DFT results

crystal; symmetry; theory; result
LiScTeSe; P3m1; r²SCAN+rVV10; "quadrupole coupling size (Sc) 2.24 MHz; highest NQR line (Sc) 0.481 MHz; field gradient Vzz (Te) -0.059 ×10²¹ V/m²; field gradient's asymmetry (Te) 0.00; field gradient Vzz (Se) -0.95 ×10²¹ V/m²; field gradient's asymmetry (Se) 0.00"
C14H6CrO6S; P-1; r²SCAN+rVV10; "quadrupole coupling size (S) 26.3 MHz; highest NQR line (S) 13.8 MHz"
Hf6NiAl2; P-62m; DFT-r2SCAN; "quadrupole coupling size (Al) 11.0 MHz; highest NQR line (Al) 3.31 MHz"
La-Co-Al compound LaCoAl11; C2/m; DFT-r2SCAN; "quadrupole coupling size (Co) 11.4 MHz; highest NQR line (Co) 2.29 MHz"
Y3GeOS; P21/m; DFT-r2SCAN; "quadrupole coupling size (O) 0.274 MHz; highest NQR line (O) 0.082 MHz; field gradient Vzz (S) 0.55 ×10²¹ V/m²; field gradient's asymmetry (S) 0.36; quadrupole coupling size (S) 0.930 MHz; highest NQR line (S) 0.475 MHz"
Sc-Zr-Ti-Al compound ScZrTiAl; P4/nmm; DFT-r2SCAN; "quadrupole coupling size (Zr) 8.55 MHz; highest NQR line (Zr) 2.56 MHz; field gradient Vzz (Ti) 0.27 ×10²¹ V/m²; field gradient's asymmetry (Ti) 0.00; quadrupole coupling size (Ti) 1.63 MHz; highest NQR line (Ti) 0.348 MHz"
BiScTeO6; P-31c; DFT-r2SCAN; "quadrupole coupling size (O) 6.68 MHz; highest NQR line (O) 1.94 MHz"
potassium calcium molybdenum fluoride KCaMoF6; P-31c; r²SCAN+U; "quadrupole coupling size (Ca) 2.88 MHz; highest NQR line (Ca) 0.617 MHz; field gradient Vzz (Mo) 2.21 ×10²¹ V/m²; field gradient's asymmetry (Mo) 0.00; quadrupole coupling size (Mo) 1.18 MHz; highest NQR line (Mo) 0.353 MHz"
GdCoTeO6; P-31c; r²SCAN+U; "quadrupole coupling size (O) 6.14 MHz; highest NQR line (O) 1.66 MHz"
CaNbRu2; P4/mmm; DFT-r2SCAN; "quadrupole coupling size (Nb) 15.0 MHz; highest NQR line (Nb) 2.50 MHz; field gradient Vzz (Ru) 1.93 ×10²¹ V/m²; field gradient's asymmetry (Ru) 0.00; quadrupole coupling size (Ru) 21.5 MHz; highest NQR line (Ru) 6.45 MHz"
francium silver cobalt fluoride Fr2AgCoF6; Immm; r²SCAN+U; "quadrupole coupling size (Co) 222 MHz; highest NQR line (Co) 47.5 MHz"
La-Mg-In compound LaMgIn; Imma; DFT-r2SCAN; "quadrupole coupling size (Mg) 2.85 MHz; highest NQR line (Mg) 0.818 MHz; field gradient Vzz (In) 11.9 ×10²¹ V/m²; field gradient's asymmetry (In) 0.18; quadrupole coupling size (In) 223 MHz; highest NQR line (In) 37.0 MHz"
ordered Hf1.5Zr0.5Ni; Fmm2; DFT-r2SCAN; "quadrupole coupling size (Ni) 5.08 MHz; highest NQR line (Ni) 2.54 MHz"
RbNbOBr2Cl2; C2; r²SCAN+rVV10; "quadrupole coupling size (Nb) 92.4 MHz; highest NQR line (Nb) 15.1 MHz; field gradient Vzz (O) -1.76 ×10²¹ V/m²; field gradient's asymmetry (O) 0.58; quadrupole coupling size (O) 1.09 MHz; highest NQR line (O) 0.309 MHz"
TiGeSe6; C2/m; r²SCAN+rVV10; "quadrupole coupling size (Ge) 60.2 MHz; highest NQR line (Ge) 9.97 MHz"
γ-CaCl2·4H2O; -; r²SCAN+rVV10; "quadrupole coupling size (Cl) 3.62 MHz; highest NQR line (Cl) 1.90 MHz"